Simulation summary

We ran DFT-r2SCAN on beta-Ga2Se3 in Cc and found that its elastic constant C46 is -8.3 GPa. When Mn3ZnCaSi5O15 in P-1, triclinic is calculated with r²SCAN+U, the elastic constant C11 is 196 GPa, the elastic constant C12 is 70.3 GPa, the elastic constant C13 is 65.0 GPa, the elastic constant C22 is 170 GPa, the elastic constant C23 is 76.6 GPa and the elastic constant C33 is 203 GPa. We ran DFT-r2SCAN on AlKH2 in Cmcm, orthorhombic and found that its elastic constant C44 is 10.8 GPa, its elastic constant C55 is 18.1 GPa and its elastic constant C66 is 4.9 GPa. When ZnNiPr in P-62m, hexagonal is calculated with DFT-r2SCAN, the elastic constant C11 is 107 GPa, the elastic constant C12 is 60.6 GPa, the elastic constant C13 is 69.8 GPa, the elastic constant C33 is 122 GPa and the elastic constant C44 is 39.8 GPa. When AlAuPr in Pnma, orthorhombic is calculated with DFT-r2SCAN, the elastic constant C11 is 144 GPa, the elastic constant C12 is 47.2 GPa, the elastic constant C13 is 66.0 GPa, the elastic constant C22 is 145 GPa, the elastic constant C23 is 73.8 GPa and the elastic constant C33 is 101 GPa. When KC4N3 in P-1, triclinic is calculated with DFT-r2SCAN, the elastic constant C24 is 0.5 GPa, the elastic constant C25 is -0.7 GPa, the elastic constant C26 is -0.5 GPa, the elastic constant C34 is 0.4 GPa, the elastic constant C35 is -2.9 GPa and the elastic constant C36 is 0.7 GPa. We ran DFT-r2SCAN on InCa4Sb in P4/mmm, tetragonal and found that its elastic constant C11 is 58.3 GPa, its elastic constant C12 is 21.7 GPa, its elastic constant C13 is 13.9 GPa, its elastic constant C33 is 63.3 GPa, its elastic constant C44 is 17.9 GPa and its elastic constant C66 is 26.0 GPa. When Al2ZnS4 in P-42m, tetragonal is calculated with DFT-r2SCAN, the elastic constant C11 is 89.0 GPa, the elastic constant C12 is 54.4 GPa, the elastic constant C13 is 41.2 GPa, the elastic constant C33 is 83.7 GPa, the elastic constant C44 is 44.3 GPa and the elastic constant C66 is 58.4 GPa. We ran r²SCAN+rVV10 on C7H8O in P21 and found that its elastic constant C11 is 15.7 GPa, its elastic constant C12 is 10.7 GPa, its elastic constant C13 is 6.3 GPa, its elastic constant C22 is 21.2 GPa, its elastic constant C23 is 8.1 GPa and its elastic constant C33 is 15.5 GPa. We ran DFT-r2SCAN on GeSiON2 in Cm, monoclinic and found that its elastic constant C44 is 49.4 GPa, its elastic constant C55 is 121 GPa, its elastic constant C66 is 63.7 GPa, its elastic constant C15 is -1.8 GPa, its elastic constant C25 is 2.2 GPa and its elastic constant C35 is 0.9 GPa. We ran DFT-r2SCAN on Al5Ni3Zr2 in Cmc21, orthorhombic and found that its elastic constant C44 is 46.6 GPa, its elastic constant C55 is 90.3 GPa and its elastic constant C66 is 85.7 GPa. We ran DFT-r2SCAN on Bi2Ba4O9 in P-1, triclinic and found that its elastic constant C45 is 0.8 GPa, its elastic constant C46 is -1.3 GPa and its elastic constant C56 is 2.1 GPa.